La2NiGa in P21/m, interstitial O; DFT-r2SCAN; binding energy (BE) of one additional O atom: 4.98 eV; volume change on inserting one O atom: 9.4 Å3; M_tot(host cell + one O atom) − M_tot(host cell): 0.00 μB